compound & space group & case & functional & remark & result \\
\hline
C$_{14}$H$_{42}$CdN$_{4}$O$_{16}$ & C2 & - & r2SCAN+rVV10 & - & minimum hydrogen–oxygen bond distance d$_{min}$ 0.97 Å; minimum nitrogen–hydrogen bond distance d$_{min}$ 1.02 Å; minimum hydrogen–carbon bond distance d$_{min}$ 1.09 Å; minimum carbon–oxygen bond distance d$_{min}$ 1.24 Å; minimum cadmium–oxygen bond distance d$_{min}$ 2.31 Å \\
HfNbMn & Imma & - & DFT-r2SCAN & - & hafnium 5d occupation number per atom 3.0; E$_{F}$-referenced center of mass of the occupied Hf 5d partial DOS -1.56 eV; niobium 4d occupation number per atom 4.5; E$_{F}$-referenced center of mass of the occupied Nb 4d partial DOS -1.88 eV; manganese 3d occupation number per atom 5.6; E$_{F}$-referenced center of mass of the occupied Mn 3d partial DOS -2.53 eV \\
sulvanite-type copper tantalum selenide & P$\bar{4}$3m & - & DFT-r2SCAN & without LO-TO splitting & maximum zone-center phonon frequency (no LO-TO splitting) 280 cm-1 \\
LiWSbO$_{6}$ & Pbcn & - & DFT-r2SCAN & - & tungsten 5d occupation number per atom 3.1; occupied W 5d band centre relative to the VBM -3.51 eV; antimony 5s occupation number per atom 0.7; occupied Sb 5s band centre relative to the VBM -8.20 eV; antimony 5p occupation number per atom 1.0; occupied Sb 5p band centre relative to the VBM -4.88 eV \\
Ca$_{2}$SeBr$_{2}$ & P$\bar{3}$m1 & - & HSE06+D3 & - & total magnetic moment per atom 0.00 μB per atom \\
ScAl(BO3)2 & R-3 & - & Boltzmann equation in r2SCAN & - & off-diagonal fraction κ$_{OD}$/κ$_{L}$ at 300 K (BTE, r2SCAN) 1.79 %; lattice thermal conductivity anisotropy ratio κ$_{max}$/κ$_{min}$ at 300 K (BTE, r2SCAN) 1.15; lattice contribution to the thermal conductivity along the least conducting axis at 300 K, calculated by solving the BTE with the r²SCAN functional 19.77 W m⁻¹ K⁻¹; average phonon linewidth-to-frequency ratio at 300 K from the Boltzmann transport equation with r2SCAN 0.84 %; mean κ$_{lat}$ at T = 300 K obtained by solving the phonon Boltzmann equation with r2SCAN force constants 21.79 W m⁻¹ K⁻¹ \\
LaAg$_{2}$Sn & P6$_{3}$/mmc & - & DFT-r2SCAN & - & DOS at E$_{F}$ with SOC 0.80 per eV per atom \\
Ba$_{2}$AgSb & Fm$\bar{3}$m & oxygen incorporated on the antimony sublattice & DFT-HSE06 & - & charge-state transition level (+1/0) referenced to the VBM 0.28 eV; charge-state transition level (+1/0) under the CBM 0.20 eV \\
La$_{2}$Si & Pnma & - & DFT-r2SCAN & - & bare plasma frequency ω$_{pl}$ 1.66 eV; root-mean-square Fermi velocity 2.49 ×10⁵ m/s; ρλ 47.9 ×10⁻¹⁶ Ω m²; lowest Drude plasma frequency 1.51 eV; largest intraband plasma frequency 1.89 eV; ρλ product along the best axis 36.8 ×10⁻¹⁶ Ω m² \\
cubic Rh(110)/orthorhombic Ta$_{3}$N$_{5}$(001) interface, fit 2 & - & - & r2SCAN+rVV10 with HSE06 band edges & this method failed a lab check: a barrier's change between two metals on one substrate & n-type Schottky barrier height 0.584 eV; p-type Schottky barrier height 1.65 eV \\
KGe$_{2}$Se$_{4}$ & Cm & - & r2SCAN+SOC & - & valence-band spin splitting 110 meV; VB spin-splitting coefficient α 0.64 eV Å; spin-splitting energy ΔE (CB) 22 meV \\
SrMo3O6(PO4)2 & P21/m & at 600 K & r2SCAN+U & - & κ$_{L}$ at 100 nm grain size 1.1 W m⁻¹ K⁻¹; C$_{V}$ 2.75 MJ/(m³ K) \\